Simulation summary

| formula | space group | method | result |
|---|---|---|---|
| C10H12FeN6O2PdS4 | P-1 | r2SCAN+rVV10 shifted to the HSE06 gap | calculated E_onset − Eg 0.00 eV; energy at which direct absorption first reaches 10 per micrometre 1.46 eV; photovoltaic efficiency limit of a 0.5 μm film from direct optical transitions 25.1 % |
| Ba2La2Mn4O11 | #65 | r2SCAN+U shifted to the HSE06 gap | calculated E_onset − Eg 0.89 eV; energy at which direct absorption first reaches 10 per micrometre 2.49 eV; direct absorption coefficient at 589 nm 0.00 per μm; photovoltaic efficiency limit of a 0.5 μm film from direct optical transitions 7.8 % |
| Na2Pd3O4 | #71 | r2SCAN shifted to the HSE06 gap | calculated E_onset − Eg 0.83 eV; energy at which direct absorption first reaches 10 per micrometre 2.94 eV; direct absorption coefficient at 589 nm 0.010 per μm; photovoltaic efficiency limit of a 0.5 μm film from direct optical transitions 5.2 % |
| Sr2LaAgTe4 | P2/m | r2SCAN+rVV10 shifted to the HSE06 gap | calculated E_onset − Eg 1.09 eV; energy at which direct absorption first reaches 10 per micrometre 2.67 eV; direct absorption coefficient at 589 nm 0.24 per μm; photovoltaic efficiency limit of a 0.5 μm film from direct optical transitions 9.0 % |